Simulation summary

## Na3LiAl4O8 (space group C2)
MACE-MPA-0 (machine-learned potential) results
unit cell volume: 402.3 Å³
number of formula units Z: 2

## C10H15Br2N3Zn (space group P-1)
r2SCAN+rVV10 results
conventional cell volume (Z = 2): 656.6 Å³

## AgMgZnAlTe4 (space group I-4)
r2SCAN+rVV10 results
volume of the unit cell: 487.2 Å³
number of atoms in the cell: 16

## Nb2C (space group Pnma)
PET-OMat-S (machine-learned potential) results
volume of the unit cell (Z = 4): 171.3 Å³

## Tl5Br4I (space group C2/m)
PET-OMAD-S (machine-learned potential) results
unit cell volume: 723.4 Å³
number of atoms in the cell: 20

## Cu5Au7 (space group C2/m)
r²SCAN results
cell volume V (24 atoms): 363.1 Å³

## Y2ScWHf3N8 (space group C2/m)
MACE-MPA-0 (machine-learned potential) results
unit cell volume (30 atoms): 384.1 Å³
volume per atom: 12.80 Å³

## Ba3Ru2FeO9 (space group P63/mmc)
PBE+U results
conventional cell volume: 407.4 Å³
number of atoms in the cell: 30

## YRh2B2 (space group Fddd)
r²SCAN results
volume of the unit cell: 570.4 Å³
number of formula units Z: 8
volume per atom: 14.26 Å³

## La2W3O12 (space group C2/c)
r²SCAN results
unit cell volume: 1034 Å³
number of atoms in the cell: 68

## AgReO4 (space group I41/a)
r2SCAN+rVV10 results
unit-cell volume: 323.3 Å³
number of formula units Z: 4
volume per atom: 13.47 Å³

## MgCdPd3Si (space group R3m)
PET-MAD-S 1.6 (machine-learned potential) results
cell volume V (hexagonal axes): 293.2 Å³
number of atoms in the cell: 18

## HfNiSi2 (space group Pmn21)
GGA-PBEsol results
unit cell volume (Z = 2): 110.3 Å³

## Li3PSe3S (space group Cm)
rev-vdW-DF2 results
conventional cell volume (Z = 2): 354.8 Å³

## Rb2SrOs2O7 (space group I4/mmm)
r²SCAN results
volume of the conventional unit cell (Z = 2): 341.8 Å³
volume per atom: 14.24 Å³

## MgIrLi2 (space group I4/mmm)
r²SCAN results
conventional cell volume (8 atoms): 116.1 Å³
volume per atom: 14.51 Å³